Computed values

We ran r2SCAN+U on Ca<sub>4</sub>Mn<sub>3</sub>O<sub>10</sub> in Pbca and found that its 44 component of the elastic stiffness tensor in Voigt notation is 102 GPa, its 55 component of the elastic stiffness tensor in Voigt notation is 100 GPa and its 66 component of the elastic stiffness tensor in Voigt notation is 115 GPa.
When (N<sub>2</sub>H<sub>6</sub>)(BF<sub>4</sub>)<sub>2</sub> in P-1 is calculated with r2SCAN+rVV10, the 45 component of the elastic stiffness tensor in Voigt notation is 0.6 GPa, the 46 component of the elastic stiffness tensor in Voigt notation is -4.0 GPa and the 56 component of the elastic stiffness tensor in Voigt notation is 4.9 GPa.
When La<sub>2</sub>Pd<sub>4</sub>Zn<sub>3</sub>Sn in P-4m2 is calculated with DFT-r2SCAN (remark: elastically unstable), the 11 component of the elastic stiffness tensor in Voigt notation is 121 GPa, the 12 component of the elastic stiffness tensor in Voigt notation is 65.3 GPa, the 13 component of the elastic stiffness tensor in Voigt notation is 98.7 GPa, the 33 component of the elastic stiffness tensor in Voigt notation is 126 GPa, the 44 component of the elastic stiffness tensor in Voigt notation is 14.4 GPa and the 66 component of the elastic stiffness tensor in Voigt notation is -2.3 GPa.
We ran DFT-r2SCAN on VPd<sub>2</sub>Au in Pmmm and found that its 44 component of the elastic stiffness tensor in Voigt notation is 103 GPa, its 55 component of the elastic stiffness tensor in Voigt notation is 48.9 GPa and its 66 component of the elastic stiffness tensor in Voigt notation is 99.6 GPa.
When SrHf<sub>2</sub>Pt<sub>2</sub> in I4/mmm is calculated with DFT-r2SCAN, the 11 component of the elastic stiffness tensor in Voigt notation is 188 GPa, the 12 component of the elastic stiffness tensor in Voigt notation is 75.5 GPa, the 13 component of the elastic stiffness tensor in Voigt notation is 77.5 GPa, the 33 component of the elastic stiffness tensor in Voigt notation is 130 GPa, the 44 component of the elastic stiffness tensor in Voigt notation is 37.0 GPa and the 66 component of the elastic stiffness tensor in Voigt notation is 55.9 GPa.
We ran r2SCAN+rVV10 on ErSCl in Pmmn and found that its 44 component of the elastic stiffness tensor in Voigt notation is 9.0 GPa, its 55 component of the elastic stiffness tensor in Voigt notation is 12.3 GPa and its 66 component of the elastic stiffness tensor in Voigt notation is 28.1 GPa.
When Lu(OH)2Br in P21/m is calculated with r2SCAN+rVV10, the 11 component of the elastic stiffness tensor in Voigt notation is 119 GPa, the 12 component of the elastic stiffness tensor in Voigt notation is 45.5 GPa, the 13 component of the elastic stiffness tensor in Voigt notation is 23.1 GPa, the 22 component of the elastic stiffness tensor in Voigt notation is 156 GPa, the 23 component of the elastic stiffness tensor in Voigt notation is 35.3 GPa and the 33 component of the elastic stiffness tensor in Voigt notation is 78.0 GPa.
We ran r2SCAN+U on LaTi<sub>11</sub>O<sub>20</sub> in P-1 and found that its 45 component of the elastic stiffness tensor in Voigt notation is -2.3 GPa, its 46 component of the elastic stiffness tensor in Voigt notation is -0.4 GPa and its 56 component of the elastic stiffness tensor in Voigt notation is -2.3 GPa.
We ran DFT-r2SCAN on hexagonal samarium oxide in P-3m1 and found that its 11 component of the elastic stiffness tensor in Voigt notation is 248 GPa, its 12 component of the elastic stiffness tensor in Voigt notation is 144 GPa, its 13 component of the elastic stiffness tensor in Voigt notation is 98.2 GPa, its 33 component of the elastic stiffness tensor in Voigt notation is 166 GPa, its 44 component of the elastic stiffness tensor in Voigt notation is 79.9 GPa and its 14 component of the elastic stiffness tensor in Voigt notation is 42.8 GPa.
We ran DFT-r2SCAN on La<sub>4</sub>Ir<sub>2</sub>Pd in C2/m and found that its 11 component of the elastic stiffness tensor in Voigt notation is 61.9 GPa, its 12 component of the elastic stiffness tensor in Voigt notation is 40.4 GPa, its 13 component of the elastic stiffness tensor in Voigt notation is 42.1 GPa, its 22 component of the elastic stiffness tensor in Voigt notation is 88.2 GPa, its 23 component of the elastic stiffness tensor in Voigt notation is 48.9 GPa and its 33 component of the elastic stiffness tensor in Voigt notation is 85.7 GPa.
We ran DFT-r2SCAN on Pb3GeO5 in P21 and found that its 11 component of the elastic stiffness tensor in Voigt notation is 56.3 GPa, its 12 component of the elastic stiffness tensor in Voigt notation is 23.3 GPa, its 13 component of the elastic stiffness tensor in Voigt notation is 8.1 GPa, its 22 component of the elastic stiffness tensor in Voigt notation is 54.5 GPa, its 23 component of the elastic stiffness tensor in Voigt notation is 15.7 GPa and its 33 component of the elastic stiffness tensor in Voigt notation is 68.6 GPa.
When Mg<sub>2</sub>IrH<sub>7</sub> in R-3m is calculated with DFT-r2SCAN, the 11 component of the elastic stiffness tensor in Voigt notation is 118 GPa, the 12 component of the elastic stiffness tensor in Voigt notation is 33.2 GPa, the 13 component of the elastic stiffness tensor in Voigt notation is 27.1 GPa, the 33 component of the elastic stiffness tensor in Voigt notation is 53.0 GPa, the 44 component of the elastic stiffness tensor in Voigt notation is 15.0 GPa and the 14 component of the elastic stiffness tensor in Voigt notation is -3.3 GPa.
We ran DFT-r2SCAN on BaHfWN4 in P21/m and found that its 11 component of the elastic stiffness tensor in Voigt notation is 204 GPa, its 12 component of the elastic stiffness tensor in Voigt notation is 32.0 GPa, its 13 component of the elastic stiffness tensor in Voigt notation is 50.4 GPa, its 22 component of the elastic stiffness tensor in Voigt notation is 125 GPa, its 23 component of the elastic stiffness tensor in Voigt notation is 38.2 GPa and its 33 component of the elastic stiffness tensor in Voigt notation is 171 GPa.
When Ta2Te2Se in C2/m is calculated with r2SCAN+rVV10, the 44 component of the elastic stiffness tensor in Voigt notation is 61.1 GPa, the 55 component of the elastic stiffness tensor in Voigt notation is 9.3 GPa, the 66 component of the elastic stiffness tensor in Voigt notation is 16.8 GPa, the 15 component of the elastic stiffness tensor in Voigt notation is 2.4 GPa and the 35 component of the elastic stiffness tensor in Voigt notation is -7.8 GPa.
When Mg<sub>2</sub>C<sub>3</sub> (magnesium sesquicarbide) in C2/m is calculated with DFT-r2SCAN, the 11 component of the elastic stiffness tensor in Voigt notation is 179 GPa, the 12 component of the elastic stiffness tensor in Voigt notation is 74.7 GPa, the 13 component of the elastic stiffness tensor in Voigt notation is 106 GPa, the 22 component of the elastic stiffness tensor in Voigt notation is 182 GPa, the 23 component of the elastic stiffness tensor in Voigt notation is 54.9 GPa and the 33 component of the elastic stiffness tensor in Voigt notation is 250 GPa.
When MgGa2TiO6 in R3 is calculated with DFT-r2SCAN, the 15 component of the elastic stiffness tensor in Voigt notation is 7.2 GPa.